First-principles data

With PBEsol, we obtain for substitutional nitrogen on the oxygen site (N_{O}) (next to 2 Ru) in RuTiBa2O6 [P4/mmm, #123] (substituted fraction x = 1/18) a DOS within ~0.4 eV of EF of 0.275 states/eV per atom.
With r²SCAN+rVV10, we obtain for amorphous germanium-selenium-sulfur (8 at.% Ge, 9 at.% Se and 83 at.% S) (remark: a learned potential made the glass) a mass density ρm of 2.40 g/cm^3.
Calculations on Sr4AsP2 [I-42d, #122] with r²SCAN+rVV10 yield a DOS at the Fermi level of 0.91 per eV per atom.
With r²SCAN+U, we obtain for PuLiRbCl5 [C2/c, #15] a Js of 0.23 T.
With PBEsol, we obtain for Zn4AsPN6 [Cm] (+2% biaxial strain in the (010) plane) a frequency of the lowest Γ-point optical mode (negative values denote imaginary frequencies) of 121.5 1/cm, an average ε∞ of 6.032 and a mean long-wavelength refractive index of 2.456.
With PBEsol, we obtain for the (100) PdNb surface [C2/m, #12] (slab thickness = 4.5 Å) a vacuum work function of 4.43 eV.
Calculations on Pa3P4 [I-43d] with r2SCAN yield a 400–700 nm absorption cross section per volume of a sphere in water in the small-particle limit of 10 μm²/μm³ and a 700–1350 nm absorption cross section per volume of a sphere in water in the small-particle limit of 5.4 μm²/μm³.
Calculations on NaPuTeSe [R3m] with r²SCAN+rVV10 yield an E_hull of 7 meV/atom, a cohesive energy Ec of 4.07 eV per atom, a crystallographic density Dx of 6.72 g/cm^3 and an E_form (SOC) of -1.533 eV per atom.